HLE17 predicts that InSbSe2 (R3m) has a hole mass (harmonic mean over directions) of 0.332 m_e.
r²SCAN+rVV10 gives tetragonal SrPbW₂O₈ (I4̄) a hole mass (harmonic mean over directions) of 2.510 m_e.